DFT results

crystal, space group, method, ΔH_f [eV per atom]
Be6Cd27Tl2S35, P1, r2SCANh, -0.84